Computed values

HSE06 gives PtCuO4 [I41md] (remark: doubtful) a unit cell volume (24 atoms) of 244.4 Å³.